First-principles data

Task: estimate the DFT-r2SCAN result for Ba12SrCa3Ru8O36 (space group P-3m1).
Answer: magnetic moment per formula unit 0.00 μB

Q: What does DFT-r2SCAN give for layered hexagonal MgMoN2?
A: The magnetic moment per formula unit is 0.00 μB.

Q: What does rev-vdW-DF2 give for PbICl (space group Pnma)?
A: The magnetic moment per formula unit is 0.00 μB.

Q: What does r²SCAN+U give for Na4AlCr3O8 (space group R-3m)?
A: The magnetic moment per formula unit is 0.00 μB.

Q: What does DFT-r2SCAN give for ZnGa2SnN4 (space group Pmn21)?
A: The magnetic moment per formula unit is 0.00 μB.

Q: What does DFT-r2SCAN give for Na5IO6 (space group C2/m)?
A: The magnetic moment per formula unit is 0.00 μB.

Q: What does r²SCAN+rVV10 give for Cu8Hg3RhSi4Te8Se8 (space group C2)?
A: The magnetic moment per formula unit is 0.00 μB.

Q: What does DFT-r2SCAN give for Ca2ZnNiRu (space group Cm) (remark: another spin order may be lower)?
A: The magnetic moment per formula unit is 0.94 μB.

Task: estimate the DFT-r2SCAN result for RbPrTe4 (space group P4/nbm) (remark: 4f moments left out).
Answer: magnetic moment per formula unit 0.00 μB

Q: What does DFT-r2SCAN give for SrCuIrO6 (space group C2)?
A: The magnetic moment per formula unit is 0.00 μB.

Task: estimate the r²SCANh result for TiWFe4Al2 (space group P4/mmm).
Answer: magnetic moment per formula unit 0.00 μB

Q: What does r²SCAN+U+rVV10 give for Na5CrCl8 (space group Cmmm) (remark: the magnetic order is undecided)?
A: The magnetic moment per formula unit is 3.00 μB.

Task: estimate the DFT-r2SCAN result for HgIBr (space group Cmc21).
Answer: magnetic moment per formula unit 0.00 μB

Q: What does r²SCAN+U+rVV10 give for Na3CrCl5 (space group Cmmm)?
A: The magnetic moment per formula unit is 0.00 μB.

Q: What does r²SCAN+rVV10 give for Al2TeS5 (space group Pmc21)?
A: The magnetic moment per formula unit is 0.00 μB.

Q: What does DFT-r2SCAN give for SrCaFeSnO6 (space group F-43m)?
A: The magnetic moment per formula unit is 4.0 μB.

Task: estimate the r²SCAN+rVV10 result for WOSe (space group P21/m).
Answer: magnetic moment per formula unit 0.00 μB

Q: What does PBEsol+SOC give for V4S3O3 (space group C2) (remark: another spin order may be lower)?
A: The magnetic moment per formula unit is 7.98 μB.

Task: estimate the DFT-r2SCAN result for fluorite-type MgF2.
Answer: magnetic moment per formula unit 0.00 μB

Task: estimate the DFT-PBE result for FeCoNi (space group P3m1) (remark: another spin order may be lower).
Answer: magnetic moment per formula unit 4.68 μB

Task: estimate the mBEEF result for CrTl (space group Fd-3m).
Answer: magnetic moment per formula unit 0.00 μB

Q: What does DFT-r2SCAN give for Lu3In2Ga7O18 (space group Cm)?
A: The magnetic moment per formula unit is 0.00 μB.

Task: estimate the DFT-r2SCAN result for TiNiSi-type ScRuSi.
Answer: magnetic moment per formula unit 0.00 μB

Q: What does DFT-r2SCAN give for Na2Ni3 (space group C2/m) (remark: another spin order may be lower)?
A: The magnetic moment per formula unit is 1.87 μB.